compound & symmetry & system & experiment & theory & remark & result \\
\hline
molybdenum sesquioxide (Mo$_{2}$O$_{3}$) & R$\bar{3}$c, No. 167 & - & - & PBEsol+DMFT & - & electronic heat capacity coefficient 1.245 mJ/(mol K²) \\
Mo$_{6}$NbTi & Amm2, No. 38 & - & - & DFT-r2SCAN & - & ΔE$_{hull}$ 27 meV per atom; crystal binding energy relative to isolated atoms 5.71 eV atom⁻¹; DOS at E$_{F}$ 0.55 per eV per atom; Sommerfeld parameter γ from the bare DOS at E$_{F}$ 10.40 mJ/(mol K²); theoretical density 9.38 g/cm3 \\
RhPtCuIn & F-43m & - & - & DFT-r2SCAN & - & ΔE$_{hull}$ 25 meV per atom; crystal binding energy relative to isolated atoms 4.69 eV atom⁻¹; DOS at E$_{F}$ 0.25 per eV per atom; Sommerfeld parameter γ from the bare DOS at E$_{F}$ 2.36 mJ/(mol K²); theoretical density 13.18 g/cm3; energy of formation including the spin-orbit interaction -0.325 eV atom⁻¹ \\
Sc3NiC4 & Immm & - & - & DFT-r2SCAN & - & constant-volume heat capacity at 50 K 8.0 J/(mol K); constant-volume heat capacity at 100 K 45.6 J/(mol K); constant-volume heat capacity at 200 K 111.2 J/(mol K); constant-volume heat capacity at 298 K 144.8 J/(mol K); constant-volume heat capacity at 600 K 181.6 J/(mol K); constant-volume heat capacity at 1000 K 192.8 J/(mol K) \\
orthorhombic SmOs$_{2}$B$_{2}$ & Fddd & - & - & DFT-r2SCAN & 4f levels left out & ΔE$_{hull}$ 0.0 meV per atom; DOS at E$_{F}$ 0.31 per eV per atom; Sommerfeld parameter γ from the bare DOS at E$_{F}$ 3.70 mJ/(mol K²); theoretical density 12.36 g/cm3; energy of formation including the spin-orbit interaction -0.530 eV atom⁻¹ \\
CuSn:Co,In (2 Co_Cu per 10 Cu sites, 2 In_Sn per 10 Sn sites) & - & - & - & DFT-r2SCAN & - & volumetric change from elements to compound -5.94 %; formation enthalpy -0.0196 eV/atom; ΔE vs. competing phases 0.022 eV/atom \\
VO2 & P4/ncc & - & standard entropy 51.46 J/(mol K) (A (low-temperature), 298 K) & r2SCAN+U & - & vib. entropy (50 K) 1.5 J/(mol K); vib. entropy (100 K) 8.7 J/(mol K); vib. entropy (200 K) 28.8 J/(mol K); vib. entropy (298 K) 48.0 J/(mol K); vib. entropy (600 K) 91.5 J/(mol K); vib. entropy (1000 K) 127.5 J/(mol K) \\
Zr3Pt2CuAl3 & P-62m & - & - & DFT-r2SCAN & - & ΔE$_{hull}$ 38 meV per atom; crystal binding energy relative to isolated atoms 5.68 eV atom⁻¹; DOS at E$_{F}$ 0.50 per eV per atom; Sommerfeld parameter γ from the bare DOS at E$_{F}$ 10.62 mJ/(mol K²); theoretical density 8.58 g/cm3; energy of formation including the spin-orbit interaction -0.891 eV atom⁻¹ \\
Sr2Rh4ZnSn3 & P-4m2 & - & - & DFT-r2SCAN & - & ΔE$_{hull}$ 20 meV per atom; crystal binding energy relative to isolated atoms 4.30 eV atom⁻¹; DOS at E$_{F}$ 0.44 per eV per atom; Sommerfeld parameter γ from the bare DOS at E$_{F}$ 10.3 mJ/(mol K²); theoretical density 7.83 g/cm3; energy of formation including the spin-orbit interaction -0.635 eV atom⁻¹ \\
Ir$_{2}$Ni$_{8}$Mo & P$\bar{1}$, No. 2 & - & - & DFT-r2SCAN & - & ΔE$_{hull}$ 94 meV per atom; crystal binding energy relative to isolated atoms 5.20 eV atom⁻¹; DOS at E$_{F}$ 1.01 per eV per atom; Sommerfeld parameter γ from the bare DOS at E$_{F}$ 26.2 mJ/(mol K²); theoretical density 12.25 g/cm3; energy of formation including the spin-orbit interaction -0.010 eV atom⁻¹ \\
InPd$_{2}$Er$_{2}$ & P4/mbm, No. 127 & - & - & DFT-r2SCAN & - & ΔE$_{hull}$ 0.0 meV per atom; DOS at E$_{F}$ 0.46 per eV per atom; Sommerfeld parameter γ from the bare DOS at E$_{F}$ 5.40 mJ/(mol K²); theoretical density 10.37 g/cm3 \\
Ca2Ti3O8 & C2/m & - & - & DFT-r2SCAN & - & constant-volume heat capacity at 50 K 27 J/(mol K); constant-volume heat capacity at 100 K 87 J/(mol K); constant-volume heat capacity at 200 K 188 J/(mol K); constant-volume heat capacity at 298 K 244 J/(mol K); constant-volume heat capacity at 600 K 300 J/(mol K); constant-volume heat capacity at 1000 K 315 J/(mol K) \\
Au3Zn4Ga & P4/mmm & - & - & DFT-r2SCAN & - & ΔE$_{hull}$ 64 meV per atom; crystal binding energy relative to isolated atoms 2.52 eV atom⁻¹; DOS at E$_{F}$ 0.26 per eV per atom; Sommerfeld parameter γ from the bare DOS at E$_{F}$ 4.88 mJ/(mol K²); theoretical density 12.19 g/cm3; energy of formation including the spin-orbit interaction -0.155 eV atom⁻¹ \\
Ni9CuGa2 & P4/mmm & - & - & DFT-r2SCAN & - & ΔE$_{hull}$ 27 meV per atom; crystal binding energy relative to isolated atoms 4.45 eV atom⁻¹; DOS at E$_{F}$ 0.68 per eV per atom; Sommerfeld parameter γ from the bare DOS at E$_{F}$ 19.2 mJ/(mol K²); theoretical density 9.23 g/cm3 \\
PuCuZnP2 & P3m1 & - & - & DFT-r2SCAN & - & ΔE$_{hull}$ 0.0 meV per atom; crystal binding energy relative to isolated atoms 3.87 eV atom⁻¹; DOS at E$_{F}$ 0.09 per eV per atom; Sommerfeld parameter γ from the bare DOS at E$_{F}$ 1.05 mJ/(mol K²); theoretical density 7.97 g/cm3; energy of formation including the spin-orbit interaction -0.785 eV atom⁻¹ \\
MoAgCl6 & R-3 & +2% uniaxial strain along [1-100], other dimensions held & - & PBEsol+DMFT & - & electronic heat capacity coefficient 42.752 mJ/(mol K²) \\